Simulation summary

Compound	Symmetry	Case	Functional	Remark	Result
MgHf$_{2}$O$_{5}$	#63	N$_{\mathrm{O}}$, Wyckoff position 8f (0, 0.31, 0.07)	r2SCAN with HSE06 band edges	further charges may be stable	emission linewidth at 300 K for electron capture by the 0 charge state 0.72 eV
BaLaAuSeS$_{2}$	#63	v$_{\mathrm{S}}$	r2SCAN+rVV10 with HSE06 band edges	further charges may be stable	emission linewidth at 300 K for electron capture by the +2 charge state 0.49 eV
As$_{2}$TeSe$_{2}$	#12	Ge$_{\mathrm{As}}$, 4i site at (0.3, 0, 0.86)	r2SCAN+rVV10 with HSE06 band edges	The perfect crystal gains by a distortion that a defect or a carrier set off in another calculation, so it is probably unstable at 0 K, and these numbers are for the undistorted form	emission linewidth at 300 K for electron capture by the 0 charge state 0.25 eV
Rb$_{3}$Ac$_{2}$BiS$_{6}$	#12	Bi$_{\mathrm{Ac}}$	r2SCAN+rVV10 with HSE06 band edges	further charges may be stable	spectral width of the emission at T = 300 K (h⁺ capture, initial q = -4) 0.43 eV
SrAs$_{2}$O$_{6}$	#162	Si$_{\mathrm{As}}$	r2SCAN with HSE06 band edges	-	emission linewidth at 300 K for electron capture by the 0 charge state 0.75 eV
sodium hydrogen phosphoramidate (NaPO$_{3}$NH$_{3}$)	#173	F$_{\mathrm{O}}$	r2SCAN with HSE06 band edges	-	spectral width of the emission at T = 300 K (h⁺ capture, initial q = -1) 1.03 eV
monoclinic zirconium oxide	#14	N$_{\mathrm{O}}$, 4e (0.43, 0.17, 0.66)	r2SCAN with HSE06 band edges	further charges may be stable	emission linewidth at 300 K for electron capture by the 0 charge state 0.62 eV
B-niobia	#15	S$_{\mathrm{O}}$, Wyckoff position 8f (0.11, 0.45, 0.97)	r2SCAN with HSE06 band edges	further charges may be stable	spectral width of the emission at T = 300 K (h⁺ capture, initial q = 0) 0.60 eV
ScAlO3 perovskite	Pnma	Mg on Al's site	r2SCAN with HSE06 band edges	further charges may be stable	emission linewidth at 300 K for electron capture by the 0 charge state 0.74 eV
NaHf2(AsO4)3	R-3c	N on O's site, site 36f at 0.01 0.19 0.19	r2SCAN with HSE06 band edges	-	emission linewidth at 300 K for electron capture by the 0 charge state 0.77 eV
KAu(IO$_{3}$)$_{4}$	#5	v$_{\mathrm{O}}$, on the 4c site with fractional coordinates (0.03, 0.43, 0.2)	r2SCAN with HSE06 band edges	further charges may be stable	emission linewidth at 300 K for electron capture by the +1 charge state 0.56 eV
CuInGeSe4	I-4	Sb on Ge's site	r2SCAN+rVV10 with HSE06 band edges	-	spectral width of the emission at T = 300 K (h⁺ capture, initial q = -1) 0.29 eV
antifluorite disodium selenide	-	vanadium dopant on a Na site	r2SCAN+rVV10 with HSE06 band edges	-	emission linewidth at 300 K for electron capture by the +2 charge state 0.46 eV
tetragonal zircon bismuth orthovanadate	-	Va$_{\mathrm{O}}$	r2SCAN with HSE06 band edges	further charges may be stable	spectral width of the emission at T = 300 K (h⁺ capture, initial q = +1) 0.69 eV
lithia (Li$_{2}$O)	#62	Zn$_{\mathrm{Li}}$, on the 4c site with fractional coordinates (0.14, 0.25, 0.58)	r2SCAN with HSE06 band edges	-	spectral width of the emission at T = 300 K (h⁺ capture, initial q = -1) 0.81 eV
cubic spinel zinc aluminum sulfide	-	Si$_{\mathrm{Al}}$	r2SCAN with HSE06 band edges	-	spectral width of the emission at T = 300 K (h⁺ capture, initial q = 0) 0.36 eV